Compound & Method & Remark & Result \\
\hline
amorphous aluminum silicon oxynitride (Al$_{0.65}$Si$_{0.35}$O$_{1.117}$N$_{0.372}$) & r²SCAN+rVV10 & a learned potential made the glass; this method failed its lab check; its conductivities tend to be low & Allen-Feldman thermal conductivity (600 K) 1.63 W/(m K) \\
amorphous 70.1SiO$_{2}$-14.9Al$_{2}$O$_{3}$-11.7La$_{2}$O$_{3}$-3.2B$_{2}$O$_{3}$ (mol%) & r²SCAN+rVV10 & a learned potential made the glass; this method failed its lab check; its conductivities tend to be low & Allen-Feldman thermal conductivity (600 K) 0.897 W/(m K) \\
amorphous Ta72Al28 oxide & r²SCAN+rVV10 & a learned potential made the glass; this method failed its lab check; its conductivities tend to be low & Allen-Feldman thermal conductivity (600 K) 0.785 W/(m K) \\
a-Te$_{0.73}$Sb$_{0.14}$Ge$_{0.13}$ & r²SCAN+rVV10 & a learned potential made the glass; this method failed its lab check; its conductivities tend to be low & Allen-Feldman thermal conductivity (600 K) 0.153 W/(m K) \\
a-SnInGaO$_{x}$ (Sn:In:Ga = 69:22:9) & r²SCAN+rVV10 & a learned potential made the glass; this method failed its lab check; its conductivities tend to be low & Allen-Feldman thermal conductivity (600 K) 0.954 W/(m K) \\
a-Al$_{0.92}$Zr$_{0.08}$O$_{1.54}$ & r²SCAN+rVV10 & a learned potential made the glass; this method failed its lab check; its conductivities tend to be low & Allen-Feldman thermal conductivity (100 K) 0.535 W/(m K); Allen-Feldman thermal conductivity (150 K) 0.864 W/(m K); Allen-Feldman thermal conductivity (200 K) 1.12 W/(m K); Allen-Feldman thermal conductivity (250 K) 1.31 W/(m K); Allen-Feldman thermal conductivity (400 K) 1.64 W/(m K); Allen-Feldman thermal conductivity (500 K) 1.74 W/(m K) \\
a-Nb$_{0.5}$Zr$_{0.5}$O$_{2.25}$ & r²SCAN+rVV10 & a learned potential made the glass; this method failed its lab check; its conductivities tend to be low & Allen-Feldman thermal conductivity (100 K) 0.432 W/(m K); Allen-Feldman thermal conductivity (150 K) 0.606 W/(m K); Allen-Feldman thermal conductivity (200 K) 0.731 W/(m K); Allen-Feldman thermal conductivity (250 K) 0.821 W/(m K); Allen-Feldman thermal conductivity (400 K) 0.968 W/(m K); Allen-Feldman thermal conductivity (500 K) 1.01 W/(m K) \\
amorphous silicon zirconium oxynitride (Si$_{0.88}$Zr$_{0.12}$O$_{0.412}$N$_{1.059}$) & r²SCAN+rVV10 & a learned potential made the glass; this method failed its lab check; its conductivities tend to be low & Allen-Feldman thermal conductivity (600 K) 1.39 W/(m K) \\